DFT results

r²SCAN+rVV10 run on Fm-3m ZrC(100) on F-43m ScPtSb(110) (remark: this method failed a lab check: work of separation) finished: work of separation = 1.52 J/m²
r²SCAN+rVV10 run on Pt(111)/YPO4(100) (remark: this method failed a lab check: a work of adhesion's change between two substrates) finished: work of separation = 0.82 J/m², Wad (capped at 2γ_metal) = 0.82 J/m², wetting angle θ = 128 °
r²SCAN+rVV10 run on Cd(0001)/ZrSiO4(101) (remark: this method failed a lab check: a work of adhesion's change between two substrates) finished: work of separation = 0.790 J/m², Wad (capped at 2γ_metal) = 0.787 J/m²
r²SCAN+rVV10 run on I4/mmm Sm2O2Te(102) on Pm-3m SrTiO3(100) finished: work of separation = 1.77 J/m², shortest nearest-neighbour distance across the interface = 1.88 Å, interface dipole potential = -0.65 eV
r²SCAN+rVV10 run on Fm-3m Cu(100) on Cmcm InPO4(010) (remark: this method failed a lab check: work of separation) finished: work of separation = 1.23 J/m²
r²SCAN+rVV10 run on Fm-3m CaS(100) on I-4 ZnIn2Se4(001), fit 2 finished: work of separation = 0.818 J/m², shortest nearest-neighbour distance across the interface = 2.65 Å, interface dipole potential = -1.12 eV
r²SCAN+rVV10 run on NdRhO3(001) on a LaSF(001) substrate finished: work of separation = 1.21 J/m², shortest nearest-neighbour distance across the interface = 2.22 Å, interface dipole potential = -0.99 eV
r²SCAN+rVV10 run on Fm-3m ZrN(100) on Fm-3m Rh2P(111) finished: work of separation = 2.75 J/m², shortest nearest-neighbour distance across the interface = 2.10 Å, work function of ZrN minus that of Rh2P = -2.46 eV
r²SCAN+rVV10 run on Ba2PbO4(001) on a Ge2Sb2Te5(0001) substrate finished: work of separation = 0.374 J/m², shortest nearest-neighbour distance across the interface = 2.06 Å, interface dipole potential = -1.67 eV
r²SCAN+rVV10 run on GaF3(01-12) on a HfO2(001) [Pbca] substrate, coincidence cell 3 finished: work of separation = 1.73 J/m², shortest nearest-neighbour distance across the interface = 1.91 Å, interface dipole potential = 0.619 eV
r²SCAN+rVV10 run on SrCuAs(0001) on a Bi2Te2Se(0001) substrate finished: work of separation = 0.80 J/m², shortest nearest-neighbour distance across the interface = 3.39 Å
r²SCAN+rVV10 run on Yb(111) on an YB6(111) substrate finished: work of separation = 1.87 J/m², shortest nearest-neighbour distance across the interface = 2.51 Å, work function of Yb minus that of YB6 = -1.42 eV
r²SCAN+rVV10 run on Ag(111) on a MgPSe3(0001) substrate (remark: this method failed a lab check: work of separation) finished: work of separation = 0.473 J/m²
r²SCAN+rVV10 run on ZnTe(100) on a Cu2CdGeTe4(001) substrate finished: work of separation = 0.91 J/m², shortest nearest-neighbour distance across the interface = 2.56 Å, interface dipole potential = 0.56 eV
r²SCAN+rVV10 run on ScGe(010) on a MoO3(100) substrate (remark: this method failed a lab check: work of separation) finished: work of separation = 2.50 J/m²
r²SCAN+rVV10 run on Pd20Te7(11-20) on a NdPt2(100) substrate finished: work of separation = 3.16 J/m², shortest nearest-neighbour distance across the interface = 2.59 Å, work function of Pd20Te7 minus that of NdPt2 = 2.42 eV
r²SCAN+rVV10 run on I4/mmm In(110) on I4/mcm Nb5Si3(100), fit 2 finished: work of separation = 2.67 J/m², shortest nearest-neighbour distance across the interface = 2.72 Å, work function of In minus that of Nb5Si3 = 0.0776 eV
r²SCAN+rVV10 run on Pnma SrGd2O4(001) on F-43m CdS(110) finished: work of separation = 0.764 J/m², shortest nearest-neighbour distance across the interface = 2.17 Å, interface dipole potential = -0.965 eV
r²SCAN+rVV10 run on SiO2(101) [P4_32_12] on a MgSe(100) substrate finished: work of separation = 1.41 J/m², shortest nearest-neighbour distance across the interface = 1.85 Å, interface dipole potential = 1.06 eV
r²SCAN+rVV10 run on InGaAs2(100) [zincblende (110)] on a CaIn2P2(10-10) substrate finished: work of separation = 0.376 J/m², shortest nearest-neighbour distance across the interface = 2.70 Å, interface dipole potential = 0.346 eV
r²SCAN+rVV10 run on BeS(110) on a MoO3(100) substrate finished: work of separation = 0.09 J/m², shortest nearest-neighbour distance across the interface = 1.67 Å, interface dipole potential = 0.07 eV
r²SCAN+rVV10 run on BiScO3(010) on a BaZrO3(110) substrate finished: work of separation = 2.68 J/m², shortest nearest-neighbour distance across the interface = 2.01 Å
r²SCAN+rVV10 run on Ag2O3(110) on a cubic GeTe(111) substrate finished: work of separation = 3.16 J/m², shortest nearest-neighbour distance across the interface = 1.73 Å, interface dipole potential = 1.66 eV
r²SCAN+rVV10 run on Si(110) on a rhombohedral BaTiO3(11-20) substrate finished: work of separation = 1.68 J/m², shortest nearest-neighbour distance across the interface = 1.70 Å, interface dipole potential = 1.79 eV